Simulation summary

We ran HSE06 on Sn replacing In ($\mathrm{Sn_{In}}$) in amorphous InGaZnO$_4$ (remark: this method missed its lab check; a learned potential made the glass) and found that its σ of the vertical level E − E$_V$ over sites, q = -1 → 0 is 0.21 eV.
When Nb on Hf's site in amorphous HfSiO4 is calculated with HSE06 (remark: this method missed its lab check; a learned potential made the glass; often inside a band), the σ of the vertical level E − E$_V$ over sites, q = 0 → -1 is 0.22 eV.
We ran HSE06 on Si replacing Al ($\mathrm{Si_{Al}}$) in amorphous AlN (remark: this method missed its lab check in oxides; a learned potential made the glass; only 2 of 6 sites gave a value) and found that its σ of the vertical level E − E$_V$ over sites, q = 0 → +1 is 0.01 eV and its σ of the vertical level E − E$_V$ over sites, q = 0 → -1 is 0.22 eV.
We ran HSE06 on the Cu interstitial ($\mathrm{Cu_{i}}$) in amorphous LaAlO$_3$ (remark: this method missed its lab check; a learned potential made the glass; only 2 of 6 sites gave a value) and found that its σ of the vertical level E − E$_V$ over sites, q = +2 → +3 is 0.05 eV.
We ran HSE06 on the F interstitial ($\mathrm{F_{i}}$) in amorphous WO$_3$ (remark: this method missed its lab check; a learned potential made the glass) and found that its σ of the vertical level E − E$_V$ over sites, q = 0 → -1 is 0.25 eV.
We ran HSE06 on Cd replacing Al ($\mathrm{Cd_{Al}}$) in amorphous Al$_2$O$_3$ (remark: this method missed its lab check; a learned potential made the glass) and found that its σ of the vertical level E − E$_V$ over sites, q = 0 → -1 is 0.38 eV.
When interstitial H in amorphous HfAl2O5 is calculated with HSE06 (remark: this method missed its lab check; a learned potential made the glass; only 2 of 12 sites gave a value), the σ of the vertical level E − E$_V$ over sites, q = 0 → -1 is 0.88 eV.
We ran HSE06 on Eu replacing Ta ($\mathrm{Eu_{Ta}}$) in amorphous Ta$_2$O$_5$ (remark: this method missed its lab check; a learned potential made the glass) and found that its σ of the vertical level E − E$_V$ over sites, q = 0 → -1 is 0.10 eV, its σ of the vertical level E − E$_V$ over sites, q = -2 → -3 is 0.17 eV and its σ of the vertical level E − E$_V$ over sites, q = -3 → -2 is 0.24 eV.
When Ir replacing Si ($\mathrm{Ir_{Si}}$) in amorphous SiO$_2$ is calculated with HSE06 (remark: this method missed its lab check; a learned potential made the glass; HSE06 spreads holes too much in silica; often inside a band), the σ of the vertical level E − E$_V$ over sites, q = -1 → -2 is 0.51 eV.
When the B interstitial ($\mathrm{B_{i}}$) in amorphous Zr$_2$Al$_2$O$_7$ is calculated with HSE06 (remark: this method missed its lab check; a learned potential made the glass; only 2 of 6 sites gave a value), the σ of the vertical level E − E$_V$ over sites, q = +2 → +1 is 0.22 eV.
When Y replacing Zr ($\mathrm{Y_{Zr}}$) in amorphous ZrO$_2$ is calculated with HSE06 (remark: this method missed its lab check; a learned potential made the glass; only 3 of 6 sites gave a value), the σ of the vertical level E − E$_V$ over sites, q = 0 → -1 is 0.18 eV.